crystal, symmetry, functional, result
Pd2In2O7, Fd-3m, DFT (r2SCAN), O 2p PDOS per atom integrated over occupied states 4.8; occupied O 2p band centre relative to the VBM -2.87 eV
Al3Fe5B2, P4/mbm, DFT (r2SCAN), "Fe 3d PDOS per atom integrated over occupied states 6.9; iron 3d band centre (filled states only, Fermi level at zero) -2.66 eV; Al 3p PDOS per atom integrated over occupied states 2.3; aluminum 3p band centre (filled states only, Fermi level at zero) -4.47 eV; B 2p PDOS per atom integrated over occupied states 2.7; boron 2p band centre (filled states only, Fermi level at zero) -4.76 eV"
BaSr2In, Immm, DFT (r2SCAN), "Ba 5p PDOS per atom integrated over occupied states 6.0; barium 5p band centre (filled states only, Fermi level at zero) -14.44 eV; In 5s PDOS per atom integrated over occupied states 1.8; indium 5s band centre (filled states only, Fermi level at zero) -5.00 eV; In 5p PDOS per atom integrated over occupied states 3.2; indium 5p band centre (filled states only, Fermi level at zero) -0.91 eV"
SrBa2O3, Fddd, DFT (r2SCAN), Ba 5p PDOS per atom integrated over occupied states 5.9; occupied Ba 5p band centre relative to the VBM -10.91 eV; O 2p PDOS per atom integrated over occupied states 5.4; occupied O 2p band centre relative to the VBM -0.87 eV
InIr6La12, Im-3, DFT (r2SCAN), "La 5d PDOS per atom integrated over occupied states 2.1; lanthanum 5d band centre (filled states only, Fermi level at zero) -1.89 eV; La 4f PDOS per atom integrated over occupied states 0.2; lanthanum 4f band centre (filled states only, Fermi level at zero) -1.76 eV; Ir 5d PDOS per atom integrated over occupied states 8.0; iridium 5d band centre (filled states only, Fermi level at zero) -2.60 eV"
Ga2AuRhSr, P4/nmm, DFT (r2SCAN), "Rh 4d PDOS per atom integrated over occupied states 8.5; rhodium 4d band centre (filled states only, Fermi level at zero) -2.25 eV; Au 5d PDOS per atom integrated over occupied states 9.6; gold 5d band centre (filled states only, Fermi level at zero) -5.13 eV; Ga 4s PDOS per atom integrated over occupied states 1.3; gallium 4s band centre (filled states only, Fermi level at zero) -6.37 eV"
Zn2Co3O8, P-1, r2SCAN+U, Zn 3d PDOS per atom integrated over occupied states 9.9; occupied Zn 3d band centre relative to the VBM -4.73 eV; Co 3d PDOS per atom integrated over occupied states 6.9; occupied Co 3d band centre relative to the VBM -3.55 eV; O 2p PDOS per atom integrated over occupied states 5.0; occupied O 2p band centre relative to the VBM -3.36 eV
C10H10CrO5S, P-1, r2SCAN+rVV10, O 2p PDOS per atom integrated over occupied states 4.4; occupied O 2p band centre relative to the VBM -6.36 eV; S 3p PDOS per atom integrated over occupied states 3.7; occupied S 3p band centre relative to the VBM -3.45 eV
Al4GaPd3La2, P-4m2, DFT (r2SCAN), "La 5d PDOS per atom integrated over occupied states 2.1; lanthanum 5d band centre (filled states only, Fermi level at zero) -2.18 eV; La 4f PDOS per atom integrated over occupied states 0.1; lanthanum 4f band centre (filled states only, Fermi level at zero) -1.74 eV; Pd 4d PDOS per atom integrated over occupied states 9.3; palladium 4d band centre (filled states only, Fermi level at zero) -3.56 eV"
BiPd8P2, C2/m, DFT (r2SCAN), "Pd 4d PDOS per atom integrated over occupied states 9.2; palladium 4d band centre (filled states only, Fermi level at zero) -3.17 eV; Bi 6s PDOS per atom integrated over occupied states 1.7; bismuth 6s band centre (filled states only, Fermi level at zero) -11.49 eV; Bi 6p PDOS per atom integrated over occupied states 3.2; bismuth 6p band centre (filled states only, Fermi level at zero) -4.05 eV"
PtPdLa2Si4, Amm2, DFT (r2SCAN), "La 5d PDOS per atom integrated over occupied states 2.3; lanthanum 5d band centre (filled states only, Fermi level at zero) -2.64 eV; La 4f PDOS per atom integrated over occupied states 0.2; lanthanum 4f band centre (filled states only, Fermi level at zero) -1.90 eV; Pd 4d PDOS per atom integrated over occupied states 9.2; palladium 4d band centre (filled states only, Fermi level at zero) -4.27 eV"
CmFeAsO, P4/nmm, DFT (r2SCAN), Cm 6d electron count per atom (filled states) 1.5; centroid of the occupied Cm 6d PDOS (VBM set to zero) -4.59 eV; Cm 5f electron count per atom (filled states) 7.1; centroid of the occupied Cm 5f PDOS (VBM set to zero) -2.99 eV; Fe 3d PDOS per atom integrated over occupied states 6.7; occupied Fe 3d band centre relative to the VBM -3.03 eV
In4PdRhBa2, Amm2, DFT (r2SCAN), "Ba 5p PDOS per atom integrated over occupied states 5.9; barium 5p band centre (filled states only, Fermi level at zero) -13.83 eV; Rh 4d PDOS per atom integrated over occupied states 8.6; rhodium 4d band centre (filled states only, Fermi level at zero) -1.94 eV; Pd 4d PDOS per atom integrated over occupied states 9.4; palladium 4d band centre (filled states only, Fermi level at zero) -3.08 eV"
Ta4VMo5, P4/mmm, DFT (r2SCAN), "Ta 5d PDOS per atom integrated over occupied states 3.9; tantalum 5d band centre (filled states only, Fermi level at zero) -2.10 eV; V 3d PDOS per atom integrated over occupied states 3.8; vanadium 3d band centre (filled states only, Fermi level at zero) -1.43 eV; Mo 4d PDOS per atom integrated over occupied states 5.3; molybdenum 4d band centre (filled states only, Fermi level at zero) -2.00 eV"
Sn2Hf6As, P-62m, DFT (r2SCAN), "As 4s PDOS per atom integrated over occupied states 1.4; arsenic 4s band centre (filled states only, Fermi level at zero) -12.66 eV; As 4p PDOS per atom integrated over occupied states 3.6; arsenic 4p band centre (filled states only, Fermi level at zero) -4.81 eV"
Zn4La3Ge4, Immm, DFT (r2SCAN), "Ge 4s PDOS per atom integrated over occupied states 1.4; germanium 4s band centre (filled states only, Fermi level at zero) -9.06 eV; Ge 4p PDOS per atom integrated over occupied states 3.4; germanium 4p band centre (filled states only, Fermi level at zero) -2.97 eV"
ULa3O7, Cmcm, r2SCAN+U, La 5d PDOS per atom integrated over occupied states 1.1; occupied La 5d band centre relative to the VBM -3.12 eV; La 4f PDOS per atom integrated over occupied states 0.2; occupied La 4f band centre relative to the VBM -2.10 eV; U 6d PDOS per atom integrated over occupied states 1.6; occupied U 6d band centre relative to the VBM -4.11 eV
ScCsCl2F2, P4/mmm, r2SCAN+rVV10, Cs 5p PDOS per atom integrated over occupied states 6.0; occupied Cs 5p band centre relative to the VBM -5.69 eV; Sc 3d PDOS per atom integrated over occupied states 1.1; occupied Sc 3d band centre relative to the VBM -3.01 eV; Cl 3p PDOS per atom integrated over occupied states 5.6; occupied Cl 3p band centre relative to the VBM -0.65 eV
Ca2CdAs2, Cmc21, r2SCAN+rVV10, Cd 4d PDOS per atom integrated over occupied states 10; occupied Cd 4d band centre relative to the VBM -8.75 eV; As 4s PDOS per atom integrated over occupied states 1.8; occupied As 4s band centre relative to the VBM -10.19 eV; As 4p PDOS per atom integrated over occupied states 4.8; occupied As 4p band centre relative to the VBM -1.84 eV
C14H8CuN6O2, P-1, r2SCAN+rVV10, Cu 3d PDOS per atom integrated over occupied states 9.3; occupied Cu 3d band centre relative to the VBM -2.80 eV; C 2p PDOS per atom integrated over occupied states 2.5; occupied C 2p band centre relative to the VBM -5.70 eV; O 2p PDOS per atom integrated over occupied states 4.4; occupied O 2p band centre relative to the VBM -4.32 eV
CuZrHfSc, P4mm, DFT (r2SCAN), "Sc 3d PDOS per atom integrated over occupied states 1.8; scandium 3d band centre (filled states only, Fermi level at zero) -1.39 eV; Hf 5d PDOS per atom integrated over occupied states 3.1; hafnium 5d band centre (filled states only, Fermi level at zero) -1.94 eV; Zr 4d PDOS per atom integrated over occupied states 3.2; zirconium 4d band centre (filled states only, Fermi level at zero) -1.30 eV"
Ba2Ge2Bi, P4/mbm, r2SCAN+rVV10, "Ba 5p PDOS per atom integrated over occupied states 6.0; barium 5p band centre (filled states only, Fermi level at zero) -13.59 eV; Ge 4s PDOS per atom integrated over occupied states 1.7; germanium 4s band centre (filled states only, Fermi level at zero) -7.75 eV; Ge 4p PDOS per atom integrated over occupied states 3.3; germanium 4p band centre (filled states only, Fermi level at zero) -1.77 eV"
Y5AgAl4, P4/mmm, DFT (r2SCAN), "Y 4d PDOS per atom integrated over occupied states 2.2; yttrium 4d band centre (filled states only, Fermi level at zero) -2.07 eV; Ag 4d PDOS per atom integrated over occupied states 9.7; silver 4d band centre (filled states only, Fermi level at zero) -5.13 eV; Al 3p PDOS per atom integrated over occupied states 2.2; aluminum 3p band centre (filled states only, Fermi level at zero) -2.20 eV"
Pd2La5Ge2, Cmce, DFT (r2SCAN), "Ge 4s PDOS per atom integrated over occupied states 1.4; germanium 4s band centre (filled states only, Fermi level at zero) -7.92 eV; Ge 4p PDOS per atom integrated over occupied states 2.8; germanium 4p band centre (filled states only, Fermi level at zero) -1.80 eV"
BiSbOSe2, P4/nmm, r2SCAN+rVV10, Sb 5p PDOS per atom integrated over occupied states 2.2; occupied Sb 5p band centre relative to the VBM -4.09 eV; O 2p PDOS per atom integrated over occupied states 4.9; occupied O 2p band centre relative to the VBM -4.34 eV; Se 4p PDOS per atom integrated over occupied states 4.5; occupied Se 4p band centre relative to the VBM -3.01 eV
T′-praseodymium cuprate, -, r2SCAN+U, Pr 5d PDOS per atom integrated over occupied states 1.3; occupied Pr 5d band centre relative to the VBM -2.15 eV; Cu 3d PDOS per atom integrated over occupied states 9.3; occupied Cu 3d band centre relative to the VBM -3.87 eV; O 2p PDOS per atom integrated over occupied states 4.9; occupied O 2p band centre relative to the VBM -1.68 eV
GdFeGeO5, Pbam, r2SCAN+U, Gd 5d PDOS per atom integrated over occupied states 1.1; occupied Gd 5d band centre relative to the VBM -3.59 eV; Gd 4f PDOS per atom integrated over occupied states 7.1; occupied Gd 4f band centre relative to the VBM -3.48 eV; Fe 3d PDOS per atom integrated over occupied states 5.6; occupied Fe 3d band centre relative to the VBM -5.88 eV
Cs3ZnCl5, I4/mcm, r2SCAN+rVV10, Cs 5p PDOS per atom integrated over occupied states 6.0; occupied Cs 5p band centre relative to the VBM -6.20 eV; Zn 3d PDOS per atom integrated over occupied states 10; occupied Zn 3d band centre relative to the VBM -5.12 eV; Cl 3p PDOS per atom integrated over occupied states 5.7; occupied Cl 3p band centre relative to the VBM -1.23 eV
BiSr3I3, Pm-3m, r2SCAN+rVV10, Bi 6s PDOS per atom integrated over occupied states 1.8; occupied Bi 6s band centre relative to the VBM -9.48 eV; Bi 6p PDOS per atom integrated over occupied states 5.1; occupied Bi 6p band centre relative to the VBM -0.84 eV; I 5p PDOS per atom integrated over occupied states 5.7; occupied I 5p band centre relative to the VBM -3.58 eV
MnFe2Ge, F-43m, DFT (r2SCAN), "Ge 4p PDOS per atom integrated over occupied states 3.4; germanium 4p band centre (filled states only, Fermi level at zero) -4.61 eV"
La2RuSn2, C2/m, DFT (r2SCAN), "La 5d PDOS per atom integrated over occupied states 2.1; lanthanum 5d band centre (filled states only, Fermi level at zero) -1.77 eV; La 4f PDOS per atom integrated over occupied states 0.1; lanthanum 4f band centre (filled states only, Fermi level at zero) -1.31 eV; Ru 4d PDOS per atom integrated over occupied states 7.5; ruthenium 4d band centre (filled states only, Fermi level at zero) -1.71 eV"
Ba3P3O10Br, P212121, DFT (r2SCAN), Ba 5p PDOS per atom integrated over occupied states 6.0; occupied Ba 5p band centre relative to the VBM -10.18 eV; P 3p PDOS per atom integrated over occupied states 1.1; occupied P 3p band centre relative to the VBM -5.25 eV; O 2p PDOS per atom integrated over occupied states 5.1; occupied O 2p band centre relative to the VBM -2.65 eV